First-principles data

compound & method & remark & result \\
\hline
cubic calcium fluoride (111)/rhombohedral yttrium oxyfluoride (01-12) interface, fit 2 & r²SCAN+rVV10 & - & work of separation 1.47 J/m²; shortest distance across 2.32 Å; interface dipole -0.305 eV \\
α-Li2O(111)/trigonal MgO2H2(0001) interface & r²SCAN+rVV10 & - & work of separation 0.82 J/m²; shortest distance across 1.66 Å; interface dipole 0.32 eV \\
hafnium oxide (011) [Pbca]/tetragonal tristrontium silicate (110) interface & r²SCAN+rVV10 & - & work of separation 1.96 J/m²; shortest distance across 1.87 Å; interface dipole 1.64 eV \\
P63/mmc Hf(0001) on P21/m ZrSe3(001) & r²SCAN+rVV10 & this method failed a lab check: work of separation & work of separation 3.00 J/m² \\
rhombohedral barium titanate (11-20)/cubic lead telluride (110) interface & r²SCAN+rVV10 & - & work of separation 0.60 J/m²; shortest distance across 2.39 Å; interface dipole -0.40 eV \\
tetragonal iron platinum (100)/hexagonal strontium(0001) interface & r²SCAN+rVV10 & - & work of separation 3.33 J/m²; shortest distance across 2.94 Å; contact potential 1.75 eV \\
marcasite-type nickel diantimonide (010)/monoclinic Al2Ge2O7(11-1) interface & r²SCAN+rVV10 & this method failed a lab check: work of separation & work of separation 0.284 J/m² \\
orthorhombic BaPd(010)/hexagonal aluminum nitride (10-10) interface & r²SCAN+rVV10 & this method failed a lab check: work of separation & work of separation 1.18 J/m² \\
Pm-3m PdCu3(111) on P-3m1 ZrSe2(0001) & r²SCAN+rVV10 & this method failed a lab check: work of separation & work of separation 1.02 J/m² \\
monoclinic AlGa3N4(010) [wurtzite (11-20)]/cubic zinc selenide (110) interface & r²SCAN+rVV10 & - & work of separation 0.761 J/m²; shortest distance across 2.01 Å; interface dipole -0.0779 eV \\
orthorhombic yttrium orthoaluminate (001)/rhombohedral sodium azide (01-12) interface & r²SCAN+rVV10 & - & work of separation 0.938 J/m²; shortest distance across 2.22 Å; interface dipole 1.03 eV \\
Ni(001) on ZnAl2O4(001) (spinel structure) & r²SCAN+rVV10 & this method failed a lab check: a work of adhesion's change between two substrates & work of separation 1.33 J/m²; work of adhesion (at most twice the metal's surface energy) 1.33 J/m²; contact angle 123 degrees \\
Fm-3m NaCl(100) on R-3m RbYS2(11-20), fit 2 & r²SCAN+rVV10 & - & work of separation 0.423 J/m²; shortest distance across 2.77 Å; interface dipole -0.119 eV \\
C2/m TaAs2(100) on P31c Si3N4(10-10) & r²SCAN+rVV10 & this method failed a lab check: work of separation & work of separation 2.01 J/m² \\
body-centered cubic sodium(110)/orthorhombic yttrium monosilicide (010) interface & r²SCAN+rVV10 & - & work of separation 0.71 J/m²; shortest distance across 3.30 Å; contact potential 0.43 eV \\
face-centered cubic gold(111)/rhombohedral barium hexafluorostannate (11-20) interface & r²SCAN+rVV10 & this method failed a lab check: work of separation & work of separation 0.367 J/m² \\
I-42m V3S(110) on P212121 BeO2H2(001) & r²SCAN+rVV10 & this method failed a lab check: work of separation & work of separation 0.74 J/m² \\
P-3m1 SiTe2(01-11) on P42/mnm TiO2(100) & r²SCAN+rVV10 & this method failed a lab check: work of separation & work of separation 0.536 J/m² \\
Li-terminated lithium aluminate (101) (γ-LiAlO2 type)–gold(001) interface & r²SCAN+rVV10 & this method failed a lab check: a work of adhesion's change between two substrates & work of separation 0.66 J/m²; work of adhesion (at most twice the metal's surface energy) 0.66 J/m²; contact angle 122 degrees \\
trigonal calcium iodide (0001)/orthorhombic Sr3P4(010) interface & r²SCAN+rVV10 & - & work of separation 0.23 J/m²; shortest distance across 3.49 Å; interface dipole -0.09 eV \\
cubic indium phosphide (100)/orthorhombic PtGeSe(010) interface & r²SCAN+rVV10 & - & work of separation 1.30 J/m²; shortest distance across 2.34 Å; interface dipole 0.285 eV \\
orthorhombic silver thiophosphate (100)/monoclinic magnesium tungstate (11-1) interface & r²SCAN+rVV10 & - & work of separation 0.49 J/m²; shortest distance across 2.18 Å; interface dipole -0.21 eV \\
cubic potassium zinc fluoride (110)/orthorhombic lanthanum gallate (001) interface, fit 2 & r²SCAN+rVV10 & - & work of separation 2.14 J/m²; shortest distance across 1.94 Å; interface dipole 0.346 eV \\
trigonal lanthanum oxide (0001)/cubic potassium zinc fluoride (100) interface & r²SCAN+rVV10 & - & work of separation 1.07 J/m²; shortest distance across 1.91 Å; interface dipole -0.39 eV \\
cubic barium fluoride (110)/cubic ScNiBi(110) interface & r²SCAN+rVV10 & - & work of separation 0.964 J/m²; shortest distance across 2.01 Å; interface dipole -1.38 eV \\
trigonal magnesium iodide (0001)/rhombohedral RbHoSe2(0001) interface & r²SCAN+rVV10 & - & work of separation 0.158 J/m²; shortest distance across 3.87 Å; interface dipole 0.811 eV \\
P63/mmc WSe2(0001) on F-43m InAs(110), fit 2 & r²SCAN+rVV10 & - & work of separation 0.243 J/m²; shortest distance across 3.32 Å; interface dipole -0.0462 eV \\
face-centered cubic silver(111)/hexagonal Ti2InN(0001) interface & r²SCAN+rVV10 & - & work of separation 3.24 J/m²; shortest distance across 2.61 Å; contact potential -0.432 eV \\
Pt(001) on TiO2(101) (rutile structure) & r²SCAN+rVV10 & this method failed a lab check: a work of adhesion's change between two substrates & work of separation 1.42 J/m²; work of adhesion (at most twice the metal's surface energy) 1.42 J/m²; contact angle 116 degrees \\
hexagonal magnesium(0001)/orthorhombic PdP2O6(210) interface & r²SCAN+rVV10 & this method failed a lab check: work of separation & work of separation 2.40 J/m² \\
face-centered cubic palladium(111)/orthorhombic scandium aluminate (110) interface, fit 3 & r²SCAN+rVV10 & this method failed a lab check: work of separation & work of separation 1.20 J/m² \\
lead fluoride (111) (fluorite type)–Pt3Sn(111) interface & r²SCAN+rVV10 & this method failed a lab check: a work of adhesion's change between two substrates & work of separation 0.640 J/m²; work of adhesion (at most twice the metal's surface energy) 0.642 J/m² \\